With r²SCAN+rVV10 with HSE06 band edges, we obtain for a cubic antiperovskite Na3OCl(100)/cubic SrZrO3(100) stack a valence offset (film less substrate) of -0.230 eV and a conduction offset (film less substrate) of -1.42 eV.
With r²SCAN+rVV10 with HSE06 band edges, we obtain for an orthorhombic MgB4(100)/rhombohedral MoS2(0001) stack a valence offset (film less substrate) of 1.56 eV and a conduction offset (film less substrate) of 0.820 eV.
With r²SCAN+rVV10 with HSE06 band edges, we obtain for I4/mmm Ca4P2O(001) on P63/mmc MoTe2(0001) a valence offset (film less substrate) of 0.555 eV and a conduction offset (film less substrate) of 1.38 eV.
With r²SCAN+rVV10 with HSE06 band edges, we obtain for a ReO3-type ScF3(100)/hexagonal WSe2(0001) stack, fit 2 a valence offset (film less substrate) of -6.86 eV and a conduction offset (film less substrate) of 0.514 eV.
With r²SCAN+rVV10 with HSE06 band edges, we obtain for a cubic K2SiF6(111)/palmierite-type Ba3P2O8(0001) stack a valence offset (film less substrate) of -3.54 eV and a conduction offset (film less substrate) of -0.397 eV.
With r²SCAN+rVV10 with HSE06 band edges, we obtain for a rhombohedral Bi2GeTe4(0001)/cubic Si(111) stack a valence offset (film less substrate) of -0.0660 eV and a conduction offset (film less substrate) of -0.838 eV.
With r²SCAN+rVV10 with HSE06 band edges, we obtain for an orthorhombic Tl2BeF4(001)/cubic Si(100) stack a valence offset (film less substrate) of -2.98 eV and a conduction offset (film less substrate) of 0.976 eV.
Calculations on a zircon-type ZrSiO4(100)/cubic CdSe(110) stack with r²SCAN+rVV10 with HSE06 band edges yield a valence offset (film less substrate) of -2.79 eV and a conduction offset (film less substrate) of 2.31 eV.
Calculations on a cubic InP(100)/hexagonal CuAlO2(10-10) stack with r²SCAN+rVV10 with HSE06 band edges yield a valence offset (film less substrate) of 1.90 eV and a conduction offset (film less substrate) of -0.224 eV.
With r²SCAN+rVV10 with HSE06 band edges, we obtain for a tetragonal Rb2HgO2(001)/orthorhombic HfGeTe4(010) stack a valence offset (film less substrate) of -0.141 eV and a conduction offset (film less substrate) of 2.60 eV.
With r²SCAN+rVV10 with HSE06 band edges, we obtain for a tetragonal GeO2(110)/cubic HfO2(110) stack a valence offset (film less substrate) of 0.172 eV and a conduction offset (film less substrate) of -1.51 eV.
Calculations on a tetragonal Bi2O2Te(101)/zircon-type ZrSiO4(100) stack with r²SCAN+rVV10 with HSE06 band edges yield a valence offset (film less substrate) of 3.47 eV.
With r²SCAN+rVV10 with HSE06 band edges, we obtain for an orthorhombic ThSe2(100)/SiC(110) [F-43m] stack a valence offset (film less substrate) of 0.73 eV and a conduction offset (film less substrate) of -0.44 eV.
With r²SCAN+rVV10 with HSE06 band edges, we obtain for a rhombohedral InGaZnO4(11-20)/orthorhombic SiSe2(110) stack a valence offset (film less substrate) of -0.53 eV and a conduction offset (film less substrate) of -0.20 eV.
Calculations on R-3m CdCN2(01-12) on Pnma YAlO3(001) with r²SCAN+rVV10 with HSE06 band edges yield a valence offset (film less substrate) of 1.51 eV and a conduction offset (film less substrate) of -2.25 eV.
Calculations on P-1 HfZrO4(101) [baddeleyite (-101)] on P-3m1 SrZn2P2(10-11) with r²SCAN+rVV10 with HSE06 band edges yield a valence offset (film less substrate) of -3.51 eV and a conduction offset (film less substrate) of 0.417 eV.